Calculated properties

HfO2 (space group Pca2_1, No. 29), V_O–Mg_Hf complex; DFT-HSE06 (remark: shallow levels aren't counted); min. stable charge state -4 e
Y2Cu2Ag (space group Cmmm); DFT-r2SCAN; C44 17.8 GPa; C55 28.3 GPa; C66 23.1 GPa